* NiPd<sub>4</sub>Al<sub>5</sub> in #123: DFT-PBEsol unit cell volume (Z = 1) 136.2 Å³
* Ta2ReMoP4 in P3m1: DFT-PBEsol volume of the unit cell (Z = 1) 118.0 Å³, volume per atom 14.75 Å³
* Ag2NiSn in Fm-3m: DFT-PBEsol unit cell volume (Z = 4) 259.8 Å³
* Ti<sub>5</sub>W<sub>4</sub>Ir in #123: DFT (r2SCAN) cell volume 156.1 Å³, number of atoms in the cell 10
* NaMgP in P4/nmm: optB88-vdW conventional cell volume (Z = 2) 129.1 Å³
* Ba<sub>6</sub>Sr<sub>5</sub>CaMg<sub>4</sub> in #12: PET-MAD-S 1.6 (machine-learned potential) cell volume 1583 Å³, number of formula units Z 2
* FeScTaO<sub>5</sub> in #14: r2SCAN+U cell volume (32 atoms) 414.4 Å³
* BeCd<sub>3</sub>Se<sub>4</sub> in #215: PET-MAD-S 1.6 (machine-learned potential) volume of the unit cell (Z = 1) 202.9 Å³
* Fe2VGe in Fm-3m: DFT-PBEsol unit cell volume 181.8 Å³, number of atoms in the cell 16, volume per atom 11.36 Å³
* Pd<sub>7</sub>Sn<sub>3</sub> in #12: DFT (r2SCAN) volume of the unit cell 330.2 Å³, number of atoms in the cell 20
* RbKMg<sub>2</sub>Bi<sub>2</sub> in #99: WC volume of the unit cell 206.9 Å³, number of atoms in the cell 6
* NiSnO<sub>3</sub> in #148: PBE+U unit-cell volume (hexagonal axes, 30 atoms) 346.2 Å³